Laboratory data

Experiment gives UCoGe (Pnma, TiNiSi type) a Sommerfeld coefficient of 57 mJ/(mol K²). Experiments find that Li2Pt1.5Pd1.5B (polycrystal) has a Sommerfeld coefficient of 9.72 mJ/(mol K²). Experiment gives Ag (intercept of C/T against T^2) a Sommerfeld coefficient of 0.61 mJ/(mol K²). Experiments find that Nb0.203Mo0.282Ru0.336Rh0.076Pd0.103 (P63/mmc, hcp) has a Sommerfeld coefficient of 2.68 mJ/(mol K²). Experiment gives LaNi5 (from data at 1-5 K) a Sommerfeld coefficient of 36.48 mJ/(mol K²). Experiments find that Tl has a Sommerfeld coefficient of 1.46 mJ/(mol K²). Experiment gives Mg (hexagonal) a Sommerfeld coefficient of 1.37 mJ/(mol K²). Experiments find that UCo2 (enhanced by spin fluctuations, fit with T^3 lnT term below 6 K) has a Sommerfeld coefficient of 35.4 mJ/(mol K²). Experiments find that Th (Fm-3m, fcc) has a Sommerfeld coefficient of 4.7 mJ/(mol K²). Experiments find that ZrN (nearly stoichiometric composition) has a Sommerfeld coefficient of 2.66 mJ/(mol K²). Experiment gives UMn2Ge2 (I4/mmm, ThCr2Si2 type) a Sommerfeld coefficient of 30.3 mJ/(mol K²). Experiment gives Pt a Sommerfeld coefficient of 6.54 mJ/(mol K²). Experiment gives CeCu2Si2 (heavy-fermion low-temperature C/T) a Sommerfeld coefficient of 1000 mJ/(mol K²). Experiments find that Fe (α) has a Sommerfeld coefficient of 4.9 mJ/(mol K²). Experiments find that K has a Sommerfeld coefficient of 1.97 mJ/(mol K²). Experiments find that UAs (uncertain, no data below 5 K) has a Sommerfeld coefficient of 53 mJ/(mol K²). Experiment gives Ni a Sommerfeld coefficient of 7.3 mJ/(mol K²). Experiments find that Ni (Fm-3m, fcc) has a Sommerfeld coefficient of 7.05 mJ/(mol K²). Experiment gives Mg2Si0.6Sn0.4 (polycrystal, 1.8e+20 carriers per cm³, n-type, Sb-doped, Mg excess) a Sommerfeld coefficient of 0.411 mJ/(mol K²). Experiments find that CeCu2Si2 (sample 3) has a Sommerfeld coefficient of 1270 mJ/(mol K²). Experiment gives Ba (Im-3m, bcc) a Sommerfeld coefficient of 2.72 mJ/(mol K²). Experiment gives UB2 a Sommerfeld coefficient of 9.99 mJ/(mol K²). Experiment gives NpFe4P12 (Im-3, filled skutterudite, ferromagnetic state, from fit C/T = gamma + BT^2) a Sommerfeld coefficient of 10 mJ/(mol K²). Experiment gives CeNi2Ge2 a Sommerfeld coefficient of 400 mJ/(mol K²). Experiments find that Os has a Sommerfeld coefficient of 2.3 mJ/(mol K²). Experiment gives Pt a Sommerfeld coefficient of 6.724 mJ/(mol K²). Experiments find that Ni (critically evaluated literature value) has a Sommerfeld coefficient of 7.1 mJ/(mol K²). Experiments find that CeAl3 (approximate, low-temperature heavy-fermion state) has a Sommerfeld coefficient of 1700 mJ/(mol K²). Experiment gives YbCo2Zn20 (magnetic C/T below 0.2 K, zero field, heavy fermion) a Sommerfeld coefficient of 8050 mJ/(mol K²). Experiments find that MnB has a Sommerfeld coefficient of 5.48 mJ/(mol K²). Experiments find that Be has a Sommerfeld coefficient of 0.17 mJ/(mol K²). Experiment gives UAl2 a Sommerfeld coefficient of 141.9 mJ/(mol K²).